Calculated properties

| crystal | space group | system | theory | remark | result |
|---|---|---|---|---|---|
| SrPd4In6 | P-6m2 | - | DFT (r2SCAN) | - | interband imaginary permittivity ε″ at 0.5 eV 104; interband imaginary permittivity ε″ at 0.75 eV 80; interband imaginary permittivity ε″ at 1 eV 37; interband imaginary permittivity ε″ at 1.25 eV 28; interband imaginary permittivity ε″ at 1.5 eV 24; interband imaginary permittivity ε″ at 2 eV 13 |
| trigonal BaSi2 | - | applied [0001]–[1-100] shear of +1.8% | DFT (PBEsol) | - | lowest optical phonon frequency at Γ (imaginary shown as negative) 138.4 1/cm; total EPC strength λ 0.421; average distance an electron travels between collisions at 300 K 7.818 nm |
| C38H22 | P2_1/c, no. 14 | at 2 gigapascals | rMS-RPBEl | - | theoretical band gap 1.4 eV |
| Nd10S19 | P4_2/n, no. 86 | Cl_S, 2a (0.25, 0.25, 0.25) | hybrid DFT (HSE06) | 4f levels left out | trap level Et − Ev (+1/0) 1.17 eV; donor ionization energy (+1/0) 0.02 eV |
| Ni2RuZnC | P4/mmm, no. 123 | - | DFT (r2SCAN) | - | abs. cross section per particle volume (small sphere in water, 400–700 nm) 20 μm²/μm³; abs. cross section per particle volume (small sphere in water, 700–1350 nm) 4.0 μm²/μm³ |
| PdPt3Cu2 | P-3m1 | - | DFT (r2SCAN) | - | mean atomic volume 14 Å^3/atom |
| YCo3O6 | C2/m, no. 12 | - | GW (G0W0 from r²SCAN) | - | theoretical direct gap Eg^dir 2.71 eV; renormalisation factor Z at the valence-band maximum 0.68; Z factor at the conduction band edge 0.69; bandgap calculated with spin–orbit coupling (SOC) 2.68 eV; theoretical min. direct gap (incl. SOC) 2.71 eV |
| Ti2Fe2Co7Au | Pm, no. 6 | two solute atoms far from each other | DFT (PBEsol) | doubtful | average DOS within approximately ±0.4 eV of the Fermi level 1.131 states/eV per atom; spin polarisation near the Fermi level -54.68 %; total spin magnetic moment of the cell 26.06 Bohr magnetons; maximum local spin moment 2.834 Bohr magnetons; E_int of the pair (< 0 for attraction) -0.192 eV |
| o-SiP2 | Pbam, no. 55 | at a temperature of 600 K | r²SCAN+rVV10 | - | frequency at 50% cumulative lattice thermal conductivity 92 1/cm; frequency at 90% cumulative lattice thermal conductivity 196 1/cm |
| SrZn4 | I4/mmm, no. 139 | - | DFT (PBEsol) | without LO-TO splitting | highest optical phonon frequency at Γ 223 1/cm |
| Ca3Rh4Ga4 | I-43m, no. 217 | - | DFT (r2SCAN) | - | mean atomic volume 20 Å^3/atom |
| Eu2OCl3 | C2/m, no. 12 | - | DFT (r2SCAN) | - | avg. Bader charge (Eu) 1.83 e; avg. Bader charge (O) -1.39 e; avg. Bader charge (Cl) -0.76 e |